ordered ZnGe0.5Si0.5P2 (I-4) by r²SCAN -> thermal-expansion term (dE_g/dT)_TE at 300 K 0.01 meV/K, zero-point lattice expansion (ZPLE) contribution to the band gap ZPR 4 meV, thermal expansion contribution to the band gap renormalization at 300 K (including zero-point expansion) 5 meV
rock-salt barium oxide by r²SCAN -> bandgap temperature coefficient dE_g/dT at 300 K 0.04 meV/K, zero-point motion correction to the bandgap -274 meV, total bandgap shift (zero-point + thermal) at 300 K -225 meV, change in band gap from 0 to 300 K 49 meV, average electronic dielectric constant 3.90; vs lab value: electronic permittivity = 4 (298 K)
Mg2InNbO6 (R3) by r²SCAN -> bandgap temperature coefficient dE_g/dT at 300 K -0.69 meV/K, zero-point motion correction to the bandgap -569 meV, total bandgap shift (zero-point + thermal) at 300 K -666 meV, change in band gap from 0 to 300 K -97 meV, average electronic dielectric constant 4.20
rock-salt CdS (Fm-3m) by r²SCAN -> phonon-induced slope of E_g(T) at 300 K without thermal expansion 0.40 meV/K, constant-volume zero-point band-gap renormalisation -30 meV, vibrational correction to the static bandgap at 300 K without lattice expansion 77 meV
CuBSeS (Cc) by r²SCAN -> phonon-induced slope of E_g(T) at 300 K without thermal expansion -0.13 meV/K, constant-volume zero-point band-gap renormalisation -77 meV, vibrational correction to the static bandgap at 300 K without lattice expansion -94 meV
sulvanite-type copper tantalum telluride by r²SCAN -> thermal-expansion term (dE_g/dT)_TE at 300 K 0.07 meV/K, zero-point lattice expansion (ZPLE) contribution to the band gap ZPR 7 meV, thermal expansion contribution to the band gap renormalization at 300 K (including zero-point expansion) 23 meV